Simulation summary

Calculations on LiHfIrSi (space group F-43m) with SCAN+rVV10 yield a formation energy of -0.96 eV per atom.